Calculated properties

With DFT-PBEsol, we obtain for Rb4I3Cl (No. 221) a density of 3.430 g/cm3, an average nearest-neighbor distance ⟨d_NN⟩ of 3.580 Å, a lattice constant a of 7.160 Å, an average bond length from Cl to its 6 closest atoms of 3.580 Å and an average bond length from I to its 6 closest atoms of 3.580 Å.